First-principles data

1. Ag2Ga2Sn (P4/mbm): r²SCAN E_above_hull 161 meV atom⁻¹, crystal binding energy relative to isolated atoms 2.78 eV atom⁻¹, D(E_F) 0.36 per eV per atom, γ_bare 4.20 mJ/(mol K²), theoretical density 8.04 g/cc, SOC-corrected formation energy 0.155 eV atom⁻¹
2. Ti6InGe (Amm2): r²SCAN E_above_hull 53 meV atom⁻¹, crystal binding energy relative to isolated atoms 4.59 eV atom⁻¹, D(E_F) 0.83 per eV per atom, γ_bare 15.68 mJ/(mol K²), theoretical density 5.75 g/cc